Calculated properties

Calculations on Zn2Co3Ta (No. 123) with GGA-PBEsol (remark: without LO-TO splitting) yield an ω_max(Γ) of 262 cm^-1.
Calculations on a neutral Ir vacancy (V_Ir) in Ir2NaP2 (No. 139) (iridium-rich environment) with r²SCAN yield a formation energy without structural relaxation of 1.71 eV and a change in total magnetic moment of 0.0 μ_B.